DFT results

| Formula | Space group | Method | Energy above hull [meV/atom] | Cohesive energy [eV/atom] | Density [g/cm³] | Formation energy with spin-orbit coupling [eV/atom] |
|---|---|---|---|---|---|---|
| LiPbInO4 | Imma, No. 74 | r²SCAN | 11 | 4.13 | 6.88 | -1.500 |